DFT results

| crystal | space group | case | method | remark | result |
|---|---|---|---|---|---|
| Sc3NiIr2Al3 | P-62m, No. 189 | - | r2SCAN | - | Sc 3d PDOS per atom integrated over occupied states 1.8; Sc 3d-band center vs. E_F (occupied states) -2.52 eV; Ni 3d PDOS per atom integrated over occupied states 8.9; Ni 3d-band center vs. E_F (occupied states) -2.29 eV; Ir 5d PDOS per atom integrated over occupied states 8.2; Ir 5d-band center vs. E_F (occupied states) -2.96 eV |
| Ba2CaOsO6 | Fm-3m, No. 225 | - | PBEsol+DMFT at 600 K | - | smaller of the magnetic-ion shares of the valence and conduction band edge states in DMFT, taken as 0 when no gap exists or a wide band sets it 0.00 % |
| Ag5(AsO4)F2 | Amm2 | electrons | HSE06 + spin-orbit coupling | - | absolute Seebeck coefficient S(T = 300 K) at doping level N = 1e+18 cm⁻³ -363 uV/K; absolute Seebeck coefficient S(T = 300 K) at doping level N = 1e+19 cm⁻³ -177 uV/K; absolute Seebeck coefficient S(T = 300 K) at doping level N = 1e+20 cm⁻³ -52 uV/K |
| Pd6CuTe | C2/m, No. 12 | - | r2SCAN | - | average interband ε_2 from 800 to 2500 nm 54.9; spectrally averaged (700–1350 nm) volume-normalised absorption of a small nanosphere in water 4.0 μm² per μm³; spectrally averaged (400–700 nm) volume-normalised absorption of a small nanosphere in water 18.2 μm² per μm³ |
| amorphous barium aluminum hafnium oxide (Ba0.4Al0.35Hf0.25O1.425) | - | - | r2SCAN+rVV10 | a learned potential made the glass | harmonic phonon specific heat at 500 K 0.409 J/g·K; harmonic phonon specific heat at 600 K 0.422 J/g·K |
| Pt3Mn4 | R3, No. 146 | - | PBEsol+DMFT | not the ground state | largest persistent d-electron local moment in the paramagnet 3.683 μB; maximum instantaneous local moment of a d shell 3.824 μB |
| ordered PdGe0.4Si0.6 | P4/mmm, No. 123 | - | WC | - | theoretical electronic band gap 0.00 eV |
| LaBiCu2O2S2 | P4mm, No. 99 | Mg-on-La substitution (Mg(La)) | r2SCAN with HSE06 band edges | - | (0/1-) acceptor level above the valence band 0.02 eV; (0/1-) acceptor level below the conduction band 1.40 eV |
| theta-Al2O3 | C2/m | Mg on Al's site next to N on O's site | HSE06 | Mg_Al–N_O(+3) has rearranged away from the named sites; the host may rearrange around Mg_Al–N_O(+3) | total magnetic moment in charge state +3 1 μB |
| TiSeS | R3m, No. 160 | - | r2SCAN+rVV10 | - | optical absorption per unit volume of a small spherical particle in water between 400 and 700 nm 16 μm²/μm³; optical absorption per unit volume of a small spherical particle in water between 700 and 1350 nm 2.5 μm²/μm³ |
| Sc8C3NS4 | R-3m, No. 166 | - | r2SCAN | - | reflectivity for light of wavelength 450 nm 34 %; reflectivity for light of wavelength 550 nm 36 %; reflectivity for light of wavelength 633 nm 35 %; reflectivity for light of wavelength 650 nm 34 % |
| Rb3YU2Se6 | C2/m, No. 12 | - | r2SCAN+rVV10 | - | spacing between the uppermost valence band and the next one of like spin 0.00 eV |
| BaSi2P2 | P42mc, No. 105 | at 300 K | r2SCAN | - | κ_L along a in a single 100 nm grain 1.7 W/mK; lattice thermal conductivity along the b axis within a single 100 nm grain 1.7 W/mK; single-grain lattice thermal conductivity κ_l (c axis, 100 nm grain) 1.5 W/mK |
| BaPdO3 | P63/mmc, No. 194 | - | r2SCAN | - | theoretical electronic band gap 1.79 eV |
| TmInSnBr6 | P312, No. 149 | - | r2SCAN+rVV10 | 4f levels left out | energy above the convex hull 38 meV atom⁻¹; calculated density 4.56 g/cm^3; formation energy per atom including spin-orbit coupling -1.345 eV per atom |
| MgHf2Ti | P4/mmm | - | r2SCAN | - | formation energy 0.05 eV per atom |